DFT results

| Compound | Space group | Method | Result |
|---|---|---|---|
| Mn4Al4SiGe3 | I4mm | DFT-PBEsol | unit-cell volume 340.4 Å³; number of atoms in the cell 24 |
| rhombohedral Sr4Se3 | #166 | r2SCAN+rVV10 | unit-cell volume (hexagonal axes) 721.1 Å³; number of formula units Z 3 |
| trigonal Zn3Cd3S5Te | #156 | DFT-PBEsol | unit-cell volume (12 atoms) 279.0 Å³; volume per atom 23.25 Å³ |
| orthorhombic Sn2PN3 | #36 | DFT (r2SCAN) | unit-cell volume (24 atoms) 365.3 Å³ |